Calculated properties

tin(II) sulfide (SnS) (space group R3m, rhombohedral) | r2SCAN+rVV10 | net magnetization 0.00 Bohr magnetons per atom
RbTaOCl4 (space group P4, tetragonal) | r2SCAN+rVV10 | net magnetization 0.00 Bohr magnetons per atom